DFT results

With DFT-r2SCAN, we obtain for tetragonal Sr2Rh4InGe3 [P-4m2] a free-carrier plasma frequency of 3.75 eV, a Fermi velocity vF (rms) of 4.71 ×10⁵ m/s, an electrical resistivity times electron MFP of 17.6 ×10⁻¹⁶ Ω m², a minimum plasma frequency of 2.99 eV, an ωp,max of 4.08 eV and a figure of merit ρλ along the optimal transport axis of 14.4 ×10⁻¹⁶ Ω m².
Calculations on orthorhombic Pr2Ru3Ge5 [Ibam] with DFT-r2SCAN yield a free-carrier plasma frequency of 1.41 eV, a Fermi velocity vF (rms) of 3.26 ×10⁵ m/s, an electrical resistivity times electron MFP of 87.7 ×10⁻¹⁶ Ω m², a minimum plasma frequency of 0.94 eV, an ωp,max of 1.83 eV and a figure of merit ρλ along the optimal transport axis of 59.1 ×10⁻¹⁶ Ω m².
Calculations on tetragonal YAg2Ga2 [I4/mmm] with DFT-r2SCAN yield a free-carrier plasma frequency of 5.89 eV, a Fermi velocity vF (rms) of 7.53 ×10⁵ m/s, an electrical resistivity times electron MFP of 11.6 ×10⁻¹⁶ Ω m², a minimum plasma frequency of 5.44 eV, an ωp,max of 6.71 eV and a figure of merit ρλ along the optimal transport axis of 9.08 ×10⁻¹⁶ Ω m².
With DFT-r2SCAN, we obtain for V2Ni2Ga [Cmmm] a free-carrier plasma frequency of 3.31 eV, a Fermi velocity vF (rms) of 2.82 ×10⁵ m/s, an electrical resistivity times electron MFP of 14.0 ×10⁻¹⁶ Ω m², a minimum plasma frequency of 2.21 eV, an ωp,max of 4.07 eV and a figure of merit ρλ along the optimal transport axis of 9.92 ×10⁻¹⁶ Ω m².